tetragonal Ti8NbVCo2 (I4/mmm) (+3% biaxial strain in (001), no Poisson relaxation) was studied in MACE-MPA-0 (machine-learned potential), where its strain energy per atom equals 23.02 meV per atom and its mean in-plane normal stress in the tension-positive convention equals 7.322 GPa.
Within r2SCAN with HSE06 band edges, a vanadium-on-zinc substitution in rhombohedral ZnGa4As4S (R3m) (growth conditions giving the lowest defect formation energy) is found to have a formation energy ΔE_f with the Fermi level at the center of the bandgap of 1.22 eV.
Within PET-MAD-S 1.6 (machine-learned potential), monoclinic TiSi4C4Sn (Cm) is found to have a softest optical mode frequency at q = 0 (negative if unstable) of 123.4 1/cm.
Within r2SCAN+rVV10, orthorhombic PtC4N2H16Cl6 (Immm) is found to have a first-neighbor distance r(N–H) of 1.03 Å, a first-neighbor distance r(H–C) of 1.09 Å and a first-neighbor distance r(Pt–Cl) of 2.33 Å.
Within r2SCAN+rVV10, monoclinic Na2UO2Cl4 (C2/m) is found to have a m_h at 4° to [001] of 4.3 mₑ, an effective mass of holes in the b direction of 12 mₑ and a hole effective mass at 4° from the normal to the bc plane of 24 mₑ.
Within DFT-r2SCAN, monoclinic MnB4 (P2_1/c) is found to have an E_iso of 599 GPa, a polycrystalline Poisson's ratio ν of 0.141, an elastic stiffness coefficient c11 of 554 GPa, an elastic stiffness coefficient c12 of 82.3 GPa, an elastic stiffness coefficient c13 of 105 GPa and an elastic stiffness coefficient c33 of 533 GPa.
cubic ZnS(100) on top of ZnGeP2(100), lattice match 2 was studied in r2SCAN+rVV10 with dielectric-dependent hybrid r2SCAN band edges (remark: not checked against measurements), where its valence band step from ZnGeP2 to ZnS equals -1.08 eV and its conduction band step from ZnGeP2 to ZnS equals 1.01 eV.
hexagonal Zr2TaB6 (P6/mmm) was studied in DFT-r2SCAN, where its reflectivity (450 nm) equals 47 %, its reflectivity (550 nm) equals 46 %, its reflectivity (633 nm) equals 50 % and its reflectivity (650 nm) equals 50 %.
Within r2SCAN0, hexagonal Sc5Si3 (P6_3/mcm) is found to have a lattice parameter a of 7.867 Å and a c-axis lattice parameter of 5.821 Å. Experimentally, Sc5Si3 (P63/mcm) has a = 7.861, c = 5.812 Å (Mn5Si3 type).
monoclinic K2CaNpSe4 (P2/m) was studied in DFT-HSE06, where its calculated band gap equals 1.95 eV.
Within DFT-r2SCAN, hexagonal Ba3V2O3S4 (P6_3) is found to have a mean linear CTE at 300 K of 14.8 ×10⁻⁶ K⁻¹, an average linear CTE (300–1000 K) of 15.5 ×10⁻⁶ K⁻¹, an α_L (full QHA, 300 K) of 16.0 ×10⁻⁶ K⁻¹, a mean Gruneisen coefficient γ(300 K) of 1.34, a (∂P/∂T)_V at 300 K of 2.1 MPa/K and a zero-point volume expansion of 0.57 % of volume.
Si3Ge(112) [diamond structure (110)] on top of CuGaS2(110) was studied in DFT-HSE06 (remark: not checked against measurements), where its valence band step from CuGaS2 to Si3Ge equals 1.16 eV.